MnMo2O8 in P-1, temp. 300 K; r2SCAN+U+rVV10; κ_L,a: 8.8 W m-1 K-1; LTC along the b-axis: 15 W m-1 K-1; phonon thermal conductivity parallel to c: 4.7 W m-1 K-1